Calculated properties

Q: What does rev-vdW-DF2 give for Al2GaN2As (I-4m2)?
A: The unit cell volume is 174.7 Å³ and the number of formula units Z is 2.

Task: estimate the HSEsol result for 1T-SnSe2.
Answer: volume of the conventional unit cell 79.23 Å³ and number of formula units Z 1

Task: estimate the PBEsol result for Zr3YN4 (P6_3/mmc).
Answer: unit-cell volume 196.8 Å³ and number of formula units Z 2

Q: What does MACE-MPA-0 (machine-learned potential) give for AlGa2Sb3 (P3m1)?
A: The unit cell volume is 357.4 Å³ and the number of atoms in the cell is 12.